Calculated properties

crystal	symmetry	case	theory	result
KCr3Se3	P6_3/m	T = 300 K	DFT (r2SCAN)	median speed of the phonons responsible for heat conduction along the hardest heat-flow direction 1.1 km/s; median lifetime of heat-carrying phonons along the direction of lowest thermal conductivity 16 ps
Ag2PdF6	P4_2/mnm	-	DFT (r2SCAN)	electron density-of-states effective mass 4.3 mₑ; electron effective density of states (Nc) at 300 K 2.2e+20 cm^-3; ΔE to next CB 0.00 eV; effective hole mass 4.8 mₑ; DOS effective mass m*_DOS (holes) 11 mₑ; effective DOS Nv (T = 300 K) 9.2e+20 cm^-3
Ir2InGa2	I4/mmm	-	DFT (r2SCAN)	ρ × λ (worst axis) 78.5 ×10⁻¹⁶ Ω m²
NaCu3Co4O12	Im-3	-	r²SCANh	ρ 6.21 g cm⁻³; decomposition energy (negative if stable) 117 meV atom⁻¹